Q: What does HSE06 give for AlOCl (Pmmn)?
A: The theoretical lowest direct bandgap is 7.48 eV.

Q: What does HSE06 give for tetragonal AlBAs2 (P-4m2, #115) (ε_[001] = -1.6%, uniaxial)?
A: The theoretical electronic band gap is 1.35 eV.

Task: estimate the r2SCAN+rVV10 result for tetragonal Ca2Ni3AlSi4 (P-4m2, #115).
Answer: N(E) within ~0.4 eV of E_F 0.407 states/eV per atom

Task: estimate the r2SCAN+rVV10 result for monoclinic Bi2ZnO4 (C2/m, #12).
Answer: percentage change in lattice constant a for a volume change of 1% 0.24, axial strain ε_b (%) at a volume strain of 1% 0.17 and relative change in cell parameter c (%) for a relative volume change of 1% 0.55

Task: estimate the r2SCAN result for tetragonal ordered ScSe0.8S0.2 (I4/m, #87).
Answer: interband part of Im ε(ω) at a photon energy of 0.5 eV 35, interband part of Im ε(ω) at a photon energy of 0.75 eV 57, interband part of Im ε(ω) at a photon energy of 1 eV 31, interband part of Im ε(ω) at a photon energy of 1.25 eV 14, interband part of Im ε(ω) at a photon energy of 1.5 eV 8.8 and interband part of Im ε(ω) at a photon energy of 2 eV 3.9

Q: What does DD-RSH-CAM give for interstitial H in rhombohedral ScSb3Te6 (R-3m, #166)?
A: The trap level E_t − E_v (+1/-1) is 0.67 eV and the trap depth E_c − E_t (+1/-1) is 0.26 eV.

Q: What does HSE06 give for the (010) surface of Pt2B (Fddd) (4.3 Å film)?
A: The theoretical electronic band gap is 0.00 eV.

Q: What does r2SCAN and r2SCAN+rVV10 give for GaGeAsSe (P3m1)?
A: The refractive index for light polarized perpendicular to the c axis is 3.155 and the refractive index for light polarized along the c axis is 2.739.

Task: estimate the PBEsol result for Mo2VC2 (R-3m).
Answer: C33 477.7 GPa, C44 107.6 GPa, direction-averaged ω_p 5.101 eV, Drude plasma frequency for light polarized in the basal plane 5.583 eV, Drude plasma frequency for light polarized along c 3.964 eV and (ρλ)_avg over directions 9.198 10⁻¹⁶ Ω m²

Q: What does PBEsol give for orthorhombic ordered GaAs0.2Sb0.8 (Imm2, #44)?
A: The cell volume per atom is 27.3 Å3/atom.

Task: estimate the HSE06 result for Li(N2H4)(BH4) (Cc).
Answer: theoretical electronic band gap 7.62 eV

Q: What does r2SCAN give for a (100) slab of tetragonal La2Ni4SnSb3 (P-4m2, #115) (LaNi2SnSb termination above LaNi2Sb2)?
A: The electron work function is 3.98 eV.